Computed values

- Cu2 In1 Ru1 Sc4 [R-3m, No. 166]: r2SCAN meta-GGA per-atom electron population of the occupied In(5s) states 1.3, occupied In 5s band center relative to the Fermi level -6.03 eV, per-atom electron population of the occupied In(5p) states 2.9, occupied In 5p band center relative to the Fermi level -2.26 eV
- orthorhombic NiGe(011)/rhombohedral MgPSe3(0001) interface: r²SCAN+rVV10 (remark: this method failed a lab check: work of separation) interfacial work of separation 0.30 J/m^2
- C1 F1 Na3 O3 [R-3c, No. 167]: r2SCAN meta-GGA V/N 11.2 A^3/atom
- Al1 Na1 Te3 [P21/c, No. 14], (100) facet: HSE06, as a correction to r²SCAN+rVV10 surface IP_HSE06 5.39 eV, surface EA (HSE06) 3.72 eV
- W3MoS3Se5 [P3m1], at 4.5 GPa: GFN1-xTB (tight binding) minimum optical phonon frequency ω_min at the Γ point (imaginary modes negative) 23.55 cm-1
- Mn2AuC [P63/mmc]: r2SCAN meta-GGA magnetic moment 0.00 μB/atom
- vacancy-ordered double perovskite Cs2PtCl6 [Fm-3m, No. 225], +0.8% uniaxial strain along [110]: PET-MAD-S 1.6 (machine-learned potential) strain-induced change in total energy 0.089 meV atom⁻¹, stress along the uniaxial loading direction (positive for tension) 0.126 GPa
- C24H40N2O12 [P-1, No. 2]: r²SCAN+rVV10 V/N 8.3 A^3/atom